First-principles data

compound; space group; system; theory; remark; low-frequency dielectric constant; experimental value
triclinic H4NO7V3; P-1; -; r2SCAN+U+rVV10 and HSE06; -; 12; -
tetragonal Cl5Cs2GeI; I4mm; (110) in-plane biaxial strain of +1.5%; DFT-r2SCAN; -; 7; -
rhombohedral Cr3Mg2S8V; R-3m; -; r2SCAN and HSE06; -; 10; -
cubic BH10Li4N3; I2_13; -; DFT-r2SCAN; -; 6; -
rhombohedral Mg3Ni3O8Pd; R-3m; -; r2SCAN+U and HSE06; -; 9; -
hexagonal YMO; P6_3cm; -; r2SCAN+U and HSE06; -; 18; static permittivity = 20 (298 K, at 20 MHz)
cubic InTaO4 (indium tantalate); F-43m; -; DFT-r2SCAN; -; 4; -
Ba3Y2MoO9; C2/c; -; DFT-r2SCAN; -; 41; -
tetragonal BeCd4SeTe4; I-4m2; -; DFT-PBEsol; doubtful; 11; -
2H delafossite CuO2Y; -; (0001) in-plane biaxial strain of -0.5%; DFT-PBEsol; -; 11; -
Ca2InRuO6; P21/c; -; r2SCAN and HSE06; -; 20; -
tetragonal BGaNa2O4; I-4; -; DFT-PBEsol; -; 9; -